Pd1−xCox (x = 0.746) (space group Fm-3m, #225), configurationally random alloy
functional: r2SCAN
average magnitude of the local Co spin moment (atomic spheres): 2.04 μB
average magnitude of the local Pd spin moment (atomic spheres): 0.28 μB

LuV0.75Cr0.25O3 (space group Pnma), random alloy
functional: r2SCAN+U
average magnitude of the local V spin moment (atomic spheres): 1.51 μB
average magnitude of the local Cr spin moment (atomic spheres): 2.43 μB

NixCa1−xNb2O6 (x = 0.917) (space group Pbcn, #60), configurationally random alloy
functional: r2SCAN+U
average magnitude of the local Ni spin moment (atomic spheres): 1.71 μB